DFT results

CeNa2S4Ti [P2/m] by DFT-r2SCAN -> Ce 5d partial density of states at the Fermi level per eV per Ce atom 0.064, Ce 4f partial density of states at the Fermi level per eV per Ce atom 2.48, Ti 3d partial density of states at the Fermi level per eV per Ti atom 0.52, S 3p partial density of states at the Fermi level per eV per S atom 0.016
CuF9Na2Rb3 [P-3m1] by DFT-r2SCAN -> Cu 3d partial density of states at the Fermi level per eV per Cu atom 1.79, F 2p partial density of states at the Fermi level per eV per F atom 1.01
Al3MnNi4 [R-3m] by DFT-r2SCAN -> Mn 3d partial density of states at the Fermi level per eV per Mn atom 0.39, Ni 3d partial density of states at the Fermi level per eV per Ni atom 0.65, Al 3p partial density of states at the Fermi level per eV per Al atom 0.29
BrF4Pu2 [R-3m] by r2SCAN+U -> Pu 6d partial density of states at the Fermi level per eV per Pu atom 0.045, Pu 5f partial density of states at the Fermi level per eV per Pu atom 3.52, Br 4p partial density of states at the Fermi level per eV per Br atom 0.028, F 2p partial density of states at the Fermi level per eV per F atom 0.024
Br12Cs3Pu4 [Im-3] by r2SCAN+U -> Pu 6d partial density of states at the Fermi level per eV per Pu atom 0.033, Pu 5f partial density of states at the Fermi level per eV per Pu atom 3.00, Br 4p partial density of states at the Fermi level per eV per Br atom 0.031
Cu2Fe3O8Se2Sr4 [I4/mmm] by DFT-r2SCAN -> Sr 4d partial density of states at the Fermi level per eV per Sr atom 0.015, Cu 3d partial density of states at the Fermi level per eV per Cu atom 0.42, Fe 3d partial density of states at the Fermi level per eV per Fe atom 0.063, O 2p partial density of states at the Fermi level per eV per O atom 0.023, Se 4p partial density of states at the Fermi level per eV per Se atom 0.56
Au3Zn4 [R-3m] by DFT-r2SCAN -> Au 5d partial density of states at the Fermi level per eV per Au atom 0.062, Zn 3d partial density of states at the Fermi level per eV per Zn atom 0.005
CoLa4Pd [C2/c] by DFT-r2SCAN -> La 5d partial density of states at the Fermi level per eV per La atom 0.87, La 4f partial density of states at the Fermi level per eV per La atom 0.088, Co 3d partial density of states at the Fermi level per eV per Co atom 0.52, Pd 4d partial density of states at the Fermi level per eV per Pd atom 0.14
FeIrNpU [F-43m] by DFT-r2SCAN -> U 6d partial density of states at the Fermi level per eV per U atom 0.055, U 5f partial density of states at the Fermi level per eV per U atom 0.38, Np 6d partial density of states at the Fermi level per eV per Np atom 0.038, Np 5f partial density of states at the Fermi level per eV per Np atom 1.08, Fe 3d partial density of states at the Fermi level per eV per Fe atom 0.15, Ir 5d partial density of states at the Fermi level per eV per Ir atom 0.11
PdSrZn2 [Cmcm] by DFT-r2SCAN -> Sr 4d partial density of states at the Fermi level per eV per Sr atom 0.81, Pd 4d partial density of states at the Fermi level per eV per Pd atom 0.15, Zn 3d partial density of states at the Fermi level per eV per Zn atom 0.007
Ge3Ir4La2Sn [P-4m2] by DFT-r2SCAN -> La 5d partial density of states at the Fermi level per eV per La atom 0.55, La 4f partial density of states at the Fermi level per eV per La atom 0.075, Ir 5d partial density of states at the Fermi level per eV per Ir atom 0.41, Sn 5s partial density of states at the Fermi level per eV per Sn atom 0.032, Sn 5p partial density of states at the Fermi level per eV per Sn atom 0.39, Ge 4s partial density of states at the Fermi level per eV per Ge atom 0.042
B6Nb2V3 [Cmmm] by DFT-r2SCAN -> Nb 4d partial density of states at the Fermi level per eV per Nb atom 0.47, V 3d partial density of states at the Fermi level per eV per V atom 0.85, B 2p partial density of states at the Fermi level per eV per B atom 0.053
Ag3Al5Ca2 [Ibam] by DFT-r2SCAN -> Ca 3d partial density of states at the Fermi level per eV per Ca atom 0.40, Ag 4d partial density of states at the Fermi level per eV per Ag atom 0.066, Al 3p partial density of states at the Fermi level per eV per Al atom 0.48
PTa2 [Pnnm] by DFT-r2SCAN -> Ta 5d partial density of states at the Fermi level per eV per Ta atom 0.50, P 3p partial density of states at the Fermi level per eV per P atom 0.075
Au4BaCa3 [P4/mmm] by DFT-r2SCAN -> Ba 5d partial density of states at the Fermi level per eV per Ba atom 1.10, Ca 3d partial density of states at the Fermi level per eV per Ca atom 0.59, Au 5d partial density of states at the Fermi level per eV per Au atom 0.052
Ni2Sn2Y [C2/m] by DFT-r2SCAN -> Y 4d partial density of states at the Fermi level per eV per Y atom 0.73, Ni 3d partial density of states at the Fermi level per eV per Ni atom 0.67, Sn 5s partial density of states at the Fermi level per eV per Sn atom 0.045, Sn 5p partial density of states at the Fermi level per eV per Sn atom 0.41
InPt4Sm [F-43m] by DFT-r2SCAN -> Sm 5d partial density of states at the Fermi level per eV per Sm atom 0.34, Pt 5d partial density of states at the Fermi level per eV per Pt atom 0.44, In 5s partial density of states at the Fermi level per eV per In atom 0.049, In 5p partial density of states at the Fermi level per eV per In atom 0.61
PdPt2Zn [P4/mmm] by DFT-r2SCAN -> Pd 4d partial density of states at the Fermi level per eV per Pd atom 0.94, Pt 5d partial density of states at the Fermi level per eV per Pt atom 0.62, Zn 3d partial density of states at the Fermi level per eV per Zn atom 0.013
GaPt2Rh [P4/mmm] by DFT-r2SCAN -> Pt 5d partial density of states at the Fermi level per eV per Pt atom 0.50, Rh 4d partial density of states at the Fermi level per eV per Rh atom 0.93, Ga 4s partial density of states at the Fermi level per eV per Ga atom 0.21, Ga 4p partial density of states at the Fermi level per eV per Ga atom 0.13
B5CuNi12 [Immm] by DFT-r2SCAN -> Ni 3d partial density of states at the Fermi level per eV per Ni atom 0.55, Cu 3d partial density of states at the Fermi level per eV per Cu atom 0.16, B 2p partial density of states at the Fermi level per eV per B atom 0.19
Pd5AgSi [P4/mmm] by DFT-r2SCAN -> Pd 4d partial density of states at the Fermi level per eV per Pd atom 0.25, Ag 4d partial density of states at the Fermi level per eV per Ag atom 0.12, Si 3p partial density of states at the Fermi level per eV per Si atom 0.31
Co2Ni [I41/amd] by DFT-r2SCAN -> Co 3d partial density of states at the Fermi level per eV per Co atom 0.71, Ni 3d partial density of states at the Fermi level per eV per Ni atom 0.54
MgPtNbO6 [P42nm] by DFT-r2SCAN -> Pt 5d partial density of states at the Fermi level per eV per Pt atom 0.77, Nb 4d partial density of states at the Fermi level per eV per Nb atom 0.073, O 2p partial density of states at the Fermi level per eV per O atom 0.26
Np2O12Rb5 [C2/m] by DFT-r2SCAN -> Np 6d partial density of states at the Fermi level per eV per Np atom 0.006, Np 5f partial density of states at the Fermi level per eV per Np atom 0.31, O 2p partial density of states at the Fermi level per eV per O atom 0.45
B6Mg2W [P6/mmm] by DFT-r2SCAN -> W 5d partial density of states at the Fermi level per eV per W atom 0.71, B 2p partial density of states at the Fermi level per eV per B atom 0.098
VIr5Al4 [P4/mmm] by DFT-r2SCAN -> V 3d partial density of states at the Fermi level per eV per V atom 0.86, Ir 5d partial density of states at the Fermi level per eV per Ir atom 0.17, Al 3p partial density of states at the Fermi level per eV per Al atom 0.049
Pt2Mo-type Ni2V [Immm] by DFT-r2SCAN -> V 3d partial density of states at the Fermi level per eV per V atom 1.06, Ni 3d partial density of states at the Fermi level per eV per Ni atom 0.59
Hf2Pt9Ti [P4/mmm] by DFT-r2SCAN -> Hf 5d partial density of states at the Fermi level per eV per Hf atom 0.050, Ti 3d partial density of states at the Fermi level per eV per Ti atom 0.82, Pt 5d partial density of states at the Fermi level per eV per Pt atom 0.038
Cs2RbZnF6 [Fm-3m] by DFT-r2SCAN -> Zn 3d partial density of states at the Fermi level per eV per Zn atom 1.63, F 2p partial density of states at the Fermi level per eV per F atom 0.78
As3CuTi2 [P-4m2] by DFT-r2SCAN -> Ti 3d partial density of states at the Fermi level per eV per Ti atom 1.01, Cu 3d partial density of states at the Fermi level per eV per Cu atom 0.15, As 4s partial density of states at the Fermi level per eV per As atom 0.006, As 4p partial density of states at the Fermi level per eV per As atom 0.20
Ca3Ir2Zn9 [Immm] by DFT-r2SCAN -> Ca 3d partial density of states at the Fermi level per eV per Ca atom 0.48, Ir 5d partial density of states at the Fermi level per eV per Ir atom 0.57, Zn 3d partial density of states at the Fermi level per eV per Zn atom 0.009
Fe2GaRh [F-43m] by DFT-r2SCAN -> Fe 3d partial density of states at the Fermi level per eV per Fe atom 0.92, Rh 4d partial density of states at the Fermi level per eV per Rh atom 0.66, Ga 4s partial density of states at the Fermi level per eV per Ga atom 0.026, Ga 4p partial density of states at the Fermi level per eV per Ga atom 0.26